{"formula": "LaGaAl", "sg": "C2/m", "xc": "r²SCAN", "interband ε2 (3 eV)": 17, "interband ε2 (5 eV)": 8.0}
{"formula": "SrCaZnAl", "sg": "F-43m", "xc": "r²SCAN", "interband ε2 (0.5 eV)": 42, "interband ε2 (0.75 eV)": 19, "interband ε2 (1 eV)": 12, "interband ε2 (1.25 eV)": 12, "interband ε2 (1.5 eV)": 13, "interband ε2 (2 eV)": 17}
{"formula": "MgTiAl₂", "sg": "P4/mmm", "xc": "r²SCAN", "interband ε2 (0.5 eV)": 45, "interband ε2 (0.75 eV)": 68, "interband ε2 (1 eV)": 33, "interband ε2 (1.25 eV)": 22, "interband ε2 (1.5 eV)": 22, "interband ε2 (2 eV)": 21}
{"formula": "La₂Zn₄Al₃Ge", "sg": "P-4m2", "xc": "r²SCAN", "interband ε2 (3 eV)": 17, "interband ε2 (5 eV)": 7.5}
{"formula": "Ba2NiCuZn6", "sg": "Fm-3m", "xc": "r²SCAN", "interband ε2 (0.5 eV)": 8.7, "interband ε2 (0.75 eV)": 27, "interband ε2 (1 eV)": 10, "interband ε2 (1.25 eV)": 8.9, "interband ε2 (1.5 eV)": 11, "interband ε2 (2 eV)": 27}
{"formula": "LaIn₂Ga₂", "sg": "I4/mmm", "xc": "r²SCAN", "interband ε2 (0.5 eV)": 67, "interband ε2 (0.75 eV)": 52, "interband ε2 (1 eV)": 45, "interband ε2 (1.25 eV)": 45, "interband ε2 (1.5 eV)": 32, "interband ε2 (2 eV)": 22}
{"formula": "Cu₃Au₄Al", "sg": "I4/mmm", "xc": "r²SCAN", "interband ε2 (0.5 eV)": 65, "interband ε2 (0.75 eV)": 29, "interband ε2 (1 eV)": 10, "interband ε2 (1.25 eV)": 5.1, "interband ε2 (1.5 eV)": 3.0, "interband ε2 (2 eV)": 3.3}
{"formula": "SrY₃Fe", "sg": "Pm-3m", "xc": "r²SCAN", "interband ε2 (0.5 eV)": 36, "interband ε2 (0.75 eV)": 29, "interband ε2 (1 eV)": 23, "interband ε2 (1.25 eV)": 20, "interband ε2 (1.5 eV)": 25, "interband ε2 (2 eV)": 15}
{"formula": "RaAs₃", "sg": "C2/m", "xc": "r2SCAN+rVV10", "interband ε2 (0.5 eV)": 0.66, "interband ε2 (0.75 eV)": 1.7, "interband ε2 (1 eV)": 3.1, "interband ε2 (1.25 eV)": 3.7, "interband ε2 (1.5 eV)": 4.5, "interband ε2 (2 eV)": 6.3}
{"formula": "TiPt₂Au", "sg": "Pmmn", "xc": "r²SCAN", "interband ε2 (0.5 eV)": 27, "interband ε2 (0.75 eV)": 29, "interband ε2 (1 eV)": 28, "interband ε2 (1.25 eV)": 28, "interband ε2 (1.5 eV)": 30, "interband ε2 (2 eV)": 31}
{"formula": "Ag₂MgInS₄", "sg": "I-4", "xc": "r²SCAN", "interband ε2 (0.5 eV)": 7.7, "interband ε2 (0.75 eV)": 6.2, "interband ε2 (1 eV)": 4.5, "interband ε2 (1.25 eV)": 2.1, "interband ε2 (1.5 eV)": 1.1, "interband ε2 (2 eV)": 0.72}
{"formula": "Mg4Ir7As6", "sg": "Im-3m", "xc": "r²SCAN", "interband ε2 (0.5 eV)": 32, "interband ε2 (0.75 eV)": 24, "interband ε2 (1 eV)": 16, "interband ε2 (1.25 eV)": 8.1, "interband ε2 (1.5 eV)": 12, "interband ε2 (2 eV)": 22}